kesterite-type ZnAg2GeSe4 was studied in DFT-r2SCAN, where its enthalpy of formation equals -0.4 eV atom⁻¹.
Within DFT-r2SCAN, CuV3 (Cmmm, no. 65) is found to have a K0 of 185 GPa.
Sc4Pd2Pt3 (C2/m) was studied in DFT-r2SCAN, where its reflectivity (450 nm) equals 37 %, its reflectivity (550 nm) equals 42 %, its reflectivity (633 nm) equals 47 % and its reflectivity (650 nm) equals 49 %.
Within DFT-r2SCAN, Ir2RhHf3 (P4/mmm, no. 123) is found to have a plasma frequency ωp of 6.25 eV, a √⟨v_F²⟩ of 6.38 ×10⁵ m/s, a ρ0 × λ of 8.30 ×10⁻¹⁶ Ω m², a minimum plasma frequency of 4.55 eV, a plasma frequency along the direction where it is highest of 6.94 eV and an electrical resistivity times electron mean free path (ρ·λ) for transport along the best axis of 6.67 ×10⁻¹⁶ Ω m².
Nb3Te4(10-10) grown on PtTe(0001) was studied in r2SCAN+rVV10, where its separation work equals 0.958 J/m2, its shortest distance across the interface equals 2.75 Å and its contact potential difference Φ(film) − Φ(substrate) equals -1.17 eV.
Within r2SCAN+rVV10, Rb3PCl6 (P2_1/c, no. 14) is found to have a distance to the convex hull of 75 meV atom⁻¹, an E_coh per atom of 3.04 eV atom⁻¹ and a D_calc of 2.72 g/cm3.
La3Y4Ag (P4/mmm) was studied in DFT-r2SCAN, where its perceptual lightness L* equals 80, its colour parameter a* equals 2, its b* (CIELAB color) equals 0.00 and its C*ab equals 2.
Rb3KIn2I6 (C2/m) was studied in r2SCAN+rVV10, where its distance to the convex hull equals 31 meV atom⁻¹, its E_coh per atom equals 2.73 eV atom⁻¹, its D_calc equals 3.93 g/cm3 and its E_form (SOC) equals -1.265 eV atom⁻¹.
Within HSE06+SOC, AgCuZnSiTe4 (I-4) is found to have an intrinsic Seebeck coefficient along the a axis at 600 K of -309 μV/K, an intrinsic Seebeck coefficient along the a axis at 900 K of -216 μV/K, an undoped thermopower at 600 K with ∇T along c of -221 μV/K and an undoped thermopower at 900 K with ∇T along c of -106 μV/K.
Within PBE0, the (Hf_{Y} + V_{Y}) complex in cubic yttria (remark: the host may rearrange around Hf_Y–v_Y(+2); the host may rearrange around Hf_Y–v_Y(+1)) is found to have an ε(+/2+) − Ev of 1.06 eV.
PbCs4O4 (P2_1/c, no. 14) was studied in r2SCAN+rVV10, where its Vzz at the Pb nucleus equals 5.07 ×10²¹ V/m² and its EFG asymmetry parameter η at the Pb site equals 0.88.
SiGe(001) covered by Sc was studied in r2SCAN with HSE06 band edges, where its n-type Schottky barrier equals 0.25 eV and its p-type Schottky barrier equals 0.78 eV.
Within r2SCAN+rVV10 with HSE06 band edges, the N_{Te} defect in AlZn2CuTe4 (I-42m, no. 121) is found to have an ε(−/0) − Ev of 0.05 eV and an Ec − ε(−/0) of 2.20 eV.
VSi2 (Fddd) was studied in DFT-r2SCAN, where its relative change in cell parameter a (%) for a relative volume change of 1% equals 0.31, its relative change in lattice constant b (%) for a volume expansion of 1% equals 0.48 and its percentage change in lattice constant c for a volume change of 1% equals 0.22.
K4Si23 clathrate was studied in DFT-HSE06, where its characteristic Debye temperature Θ equals 593 K. In the lab, K4Si23 (Pm-3n) shows a Debye temperature of 577 K (type-I clathrate).
Within DFT-HSE06, Hf4Se (Pm-3m, no. 221) is found to have a calculated energy band gap of 0.0 eV.